PET-OMat-S+D3(BJ) (machine-learned potential) predicts that CsAuBr₂ in C2/m has a volume per atom of 55 Å³/atom.

DFT-r2SCAN gives Sc₆CoNi₅ in Cmmm a volume per atom of 16 Å³/atom.